Computed values

A substitutional Br impurity at the O site (BrO) (site 1 of 2) in monoclinic NiB2O4 in C2/c (6.25% Br) was studied in r2SCAN (remark: not the ground state), where its total spin moment per cell equals 7 μ_B and its maximum local spin moment equals 1.695 μ_B. Within PBEsol, a substitutional As impurity at the Ni site (AsNi) in 2H-NiBaO3 in P6_3/mmc (1 in 6) is found to have a total spin moment per cell of 1 μ_B and a maximum local spin moment of 0.298 μ_B. A neutral Sb-on-Cu antisite in CuSbF6 in R-3 (32-atom cell) was studied in HSE03, where its total spin moment per cell equals 3.016 μ_B and its maximum local spin moment equals 0.815 μ_B. A substitutional Sb impurity at the Mg site (SbMg) (site 2 of 3) in monoclinic Zn4CdMg3S8 in Cm (1 in 6) was studied in r2SCAN, where its total spin moment per cell equals 1 μ_B and its maximum local spin moment equals 0.316 μ_B. Within r2SCAN+rVV10, a substitutional Al impurity at the Hg site (AlHg) (site 1 of 2) in monoclinic ZrHg3Se2Br6 in P2_1/c (16.7% Al) is found to have a total spin moment per cell of 1 μ_B and a maximum local spin moment of 0.631 μ_B. A substitutional Bi impurity at the Cd site (BiCd) in tetragonal CdCu2SiS4 in I-42m (1 in 5) was studied in LDA, where its total spin moment per cell equals 1 μ_B and its maximum local spin moment equals 0.218 μ_B. A neutral As monovacancy (VAs) (site 8 of 8) in rhombohedral Al3GaAs4 in R3m (48-atom cell) was studied in WC (remark: doubtful: the moment doesn't fit the electron count, so bands are partly filled on this k-mesh), where its total spin moment per cell equals 0.765 μ_B and its maximum local spin moment equals 0.073 μ_B. Within HSE06, a neutral Fe monovacancy (VFe) (12-fold site) in cubic GaFe7N2 in Fm-3m (40-atom cell) (remark: doubtful) is found to have a total spin moment per cell of 75.11 μ_B. Within r2SCAN, In substituting for Mg (site 1 of 3) in CaMg5As4 in P-3m1 (1 in 35) is found to have a total spin moment per cell of 0.995 μ_B and a maximum local spin moment of 0.260 μ_B. Within r2SCAN+rVV10, tetragonal MnB in I4_1/amd is found to have a total spin moment per cell of 35.1 μ_B and a maximum local spin moment of 2.334 μ_B. A substitutional P impurity at the S site (PS) (site 4 of 8) in trigonal Sn3ZrS8 in P3m1 (1 in 24) was studied in r2SCAN+rVV10, where its total spin moment per cell equals 1 μ_B and its maximum local spin moment equals 0.456 μ_B. A substitutional Cr impurity at the Cu site (CrCu) (site 1 of 2) in triclinic Nb2Cu3O8 in P-1 (1 in 6) was studied in r2SCAN (remark: not the ground state; doubtful: two programs disagree under PBEsol), where its total spin moment per cell equals 7 μ_B and its maximum local spin moment equals 2.527 μ_B. Within MS-B86bl, a substitutional Bi impurity at the S site (BiS) (next to 1 Ag, 2 Y and 1 Zr) in orthorhombic ZrAgYS4 in Imma (1 in 16) (remark: doubtful) is found to have a total spin moment per cell of 0.330 μ_B and a maximum local spin moment of 0.102 μ_B. Within r2SCAN+D3(BJ), a neutral H monovacancy (VH) in triclinic InHS in P-1 (24-atom cell) is found to have a total spin moment per cell of 1 μ_B. A substitutional F impurity at the O site (FO) (next to 2 Ge and 1 Pd) in a sheet of Pd2GeO6 (1 in 30) was studied in r2SCAN, where its total spin moment per cell equals 1 μ_B and its maximum local spin moment equals 0.540 μ_B. Within PBEsol, a neutral Te monovacancy (VTe) in monoclinic FePTe in P2_1/c (36-atom cell) is found to have a total spin moment per cell of 0.000 μ_B and a maximum local spin moment of 0.383 μ_B.